Calculated properties

Formula & Space group & Case & Theory & Remark & Result \\
\hline
Ag$_{2}$ScInO$_{4}$ & P$\bar{3}$m1 & In$_{\mathrm{Ag}}$ & r2SCAN with HSE06 band edges & further charges may be stable & E$_{ZPL}$ (electron capture, initial charge +2) 1.11 eV; E$_{rel}$ (e⁻ capture at q = +2) 0.38 eV; mean energy of the phonons coupled to electron capture by a center of charge +2 64 meV; classical barrier height E$_{b}$ for radiationless electron capture at defect charge +2 0.36 eV; luminescence band maximum for radiative capture of an electron by the defect with charge +2 0.73 eV; free-to-bound emission linewidth at 300 K (electron capture in charge state +2) 0.40 eV \\
Hg2Zn4S3Se3 & P3m1 & +1% uniaxial strain along [0001] & PET-OMAD-S (machine-learned potential) & - & lowest zone-center optical phonon frequency (negative if imaginary) 22.06 1/cm \\
Na$_{2}$Cu$_{4}$S$_{3}$ & C2/m & Mg$_{\mathrm{Na}}$, 4i site at (0.17, 0, 0.34), under the growth conditions most favorable for the defect & r2SCAN with HSE06 band edges & further charges may be stable & defect formation energy at mid-gap 1.14 eV \\
B2 W$_{0.5}$Mo$_{0.5}$ & Pm$\bar{3}$m & - & DFT-r2SCAN & - & elastic constant C$_{11}$ 526 GPa; elastic constant C$_{12}$ 184 GPa; elastic constant C$_{44}$ 127 GPa \\
YHf3N4 & R-3m & - & DFT-r2SCAN & - & total magnetic moment per atom 0.00 μB/atom \\
TlCu$_{5}$V$_{3}$O$_{13}$ & P$\bar{1}$ & - & DFT-r2SCAN & - & absolute local spin moment on Cu including SOC 0.64 μB \\
TiGe$_{2}$O$_{6}$ & P$\bar{3}$1m & lattice fixed to that of TiSn$_{2}$O$_{6}$ & DFT-r2SCAN & - & mean distance to the closest neighbouring atom 2.001 angstrom; average distance from the Ge site to its 6 nearest neighbors 1.987 angstrom \\
La$_{2}$(CN$_{2}$)NCl & Cmmm & - & DFT-r2SCAN & - & 2p orbital population per N atom (occupied states) 3.8; VBM-referenced center of mass of the occupied N 2p partial DOS -3.06 eV; 3p orbital population per Cl atom (occupied states) 5.5; VBM-referenced center of mass of the occupied Cl 3p partial DOS -3.80 eV \\
Cu$_{7}$Zn$_{4}$Al & P$\bar{1}$ & - & DFT-r2SCAN & - & 3d orbital population per Cu atom (occupied states) 9.8; occupied Cu 3d band centre relative to E$_{F}$ -3.39 eV; 3d orbital population per Zn atom (occupied states) 10; occupied Zn 3d band centre relative to E$_{F}$ -7.82 eV; 3p orbital population per Al atom (occupied states) 3.1; occupied Al 3p band centre relative to E$_{F}$ -4.11 eV \\
Mn$_{2}$Co$_{4}$GaAl & P4/mmm & - & DFT-r2SCAN & - & N(E$_{F}$) 0.52 per eV per atom \\
TaNbVC$_{2}$ & R3m & B$_{\mathrm{C}}$ (next to 3 Ta and 3 V), 1 out of 14 & DFT-PBEsol & - & ΔE$_{sub}$ 0.09 eV \\
CsRhSe$_{2}$ & R3m & - & DFT-HSE06 & - & computed bandgap energy 1.86 eV \\
MnNiRh$_{3}$ & Pnma & - & DFT-r2SCAN & - & modulus of the nickel nuclear quadrupole coupling e²Qq/h 3.75 MHz; highest NQR transition frequency for Ni 1.96 MHz \\
Ca$_{2}$ZrTiSi$_{2}$O$_{10}$ & P$\bar{1}$ & Mn$_{\mathrm{Zr}}$ & r2SCAN with HSE06 band edges & further charges may be stable & no. of unpaired electrons for defect charge +2 1; no. of unpaired electrons for defect charge +1 2; no. of unpaired electrons for defect charge 0 3; no. of unpaired electrons for defect charge -1 4; no. of unpaired electrons for defect charge -2 5 \\
La2Ni2Se5 & C2 & - & r2SCAN+rVV10 & - & formation energy from the elements -1.40 eV/atom \\
Tl$_{2}$TbBiS$_{4}$ & P2/m & - & r2SCAN+rVV10 & - & formation energy from the elements -1.12 eV/atom \\
chalcopyrite silver aluminum sulfide & I$\bar{4}$2d & sheared by +4.5% between the [110] and [001] axes & PET-OMAD-S (machine-learned potential) & - & energy relative to the unstrained structure 3.017 meV/atom; shear stress 1.079 GPa \\
high-temperature clinopyroxene LiCrSi$_{2}$O$_{6}$ & - & - & r2SCAN+U and HSE06 & - & high-frequency relative permittivity 3.11; ionic dielectric constant ε$_{ion}$ 4.91; refractive index 1.76; birefringence 0.011; optical reflectivity at photon energies below E$_{g}$ 0.076; α$_{e}$ 10.1 Å³ per formula unit \\
Ag$_{2}$In$_{2}$SeS$_{3}$ & C2 & - & r2SCAN+rVV10 and r2SCAN & signs depend on the cell's orientation & d$_{34}$ 17.6 pC/N; d$_{36}$ 13.0 pC/N \\
RhPd$_{3}$Sb$_{2}$ & Ibam & - & DFT-r2SCAN & - & V$_{zz}$(Rh) 2.53 ×10²¹ V/m²; asymmetry parameter of the electric field gradient at Rh 0.03; V$_{zz}$(Sb) -13.4 ×10²¹ V/m²; asymmetry parameter of the electric field gradient at Sb 0.27; modulus of the antimony nuclear quadrupole coupling e²Qq/h 176 MHz; highest NQR transition frequency for Sb 52.2 MHz \\
CrThO$_{4}$(IO$_{3}$)$_{2}$ & P2$_{1}$2$_{1}$2$_{1}$ & - & r2SCAN shifted to the HSE06 gap & - & photon energy at which the direct absorption coefficient reaches 1 μm⁻¹ 4.00 eV; computed absorption onset relative to the band gap 0.05 eV; photon energy at which the direct absorption coefficient reaches 10 μm⁻¹ 4.11 eV; linear absorption coefficient (direct transitions, 589 nm) 0.00 per μm; η$_{max}$ of an ideal 0.5 μm thick solar cell (direct transitions only) 0.0 % \\
Li5TiP3 & C2/c & - & DFT-r2SCAN & - & computed lowest direct bandgap 1.06 eV \\
KCu$_{5}$S$_{3}$ & Cmcm & - & DFT-r2SCAN & - & total magnetic moment per atom 0.00 μB/atom \\
AgScF$_{4}$ & P2$_{1}$/c & free holes & r2SCAN + spin-orbit coupling & - & absolute Seebeck coefficient S(T = 900 K) at doping level N = 1e+18 cm⁻³ 806 uV/K; absolute Seebeck coefficient S(T = 900 K) at doping level N = 1e+19 cm⁻³ 608 uV/K; absolute Seebeck coefficient S(T = 900 K) at doping level N = 1e+20 cm⁻³ 410 uV/K; absolute Seebeck coefficient S(T = 900 K) at doping level N = 1e+21 cm⁻³ 214 uV/K \\
Ti$_{4}$Al$_{2}$Sb & P4/nmm & - & DFT-r2SCAN & - & mass density 5.03 g cm⁻³; atomization energy per atom 4.55 eV/atom; density of states at the Fermi level 0.682 per eV per atom \\
Al$_{4}$Si$_{13}$O$_{32}$ & P1 & - & DFT-r2SCAN & - & computed bandgap energy 5.53 eV \\
CrSbO$_{5}$ & C2/c & 300 K & r2SCAN+U & - & cubic anharmonicity of the forces at classical thermal amplitudes as a percentage of the harmonic term 16; 100 × τ$_{4ph}$⁻¹/τ$_{total}$⁻¹ for heat-carrying modes 13; percentage of lattice thermal conductivity from wave-like tunnelling 3 \\
TlCu2NbS4 & Ama2 & - & DFT-r2SCAN & - & energy above the convex hull 0.0 meV/atom; atomization energy per atom 4.27 eV/atom; mass density 4.90 g cm⁻³; formation energy per atom including spin-orbit coupling -0.731 eV/atom \\
X2 phase yttrium orthosilicate & - & N$_{\mathrm{O}}$, 8f lattice site located at 0.09, 0.5, 0.14 & DFT-HSE06 & - & (3+/2+) charge transition level above the VBM 0.74 eV; (3+/2+) charge transition level below the CBM 5.76 eV; (0/1-) charge transition level above the VBM 2.62 eV; (0/1-) charge transition level below the CBM 3.88 eV \\
SrMg$_{3}$Ir & Pm$\bar{3}$m & - & DFT-r2SCAN & - & computed fundamental gap including spin–orbit effects 0.00 eV \\
tetragonal strontium stannate & - & N$_{\mathrm{O}}$, Wyckoff site 4a, x = 0, y = 0, z = 0.25 & r2SCAN with HSE06 band edges & - & no. of unpaired electrons for defect charge +3 2; no. of unpaired electrons for defect charge +2 1; no. of unpaired electrons for defect charge +1 2; no. of unpaired electrons for defect charge 0 1; no. of unpaired electrons for defect charge -1 0.00 \\
Te$_{0.074}$Zr$_{0.926}$Se$_{2}$ & P$\bar{3}$m1 & substitutionally disordered alloy & r2SCAN+rVV10 & - & average first-neighbour Zr–Se interatomic distance 2.69 angstrom; average first-neighbour Te–Se interatomic distance 2.76 angstrom \\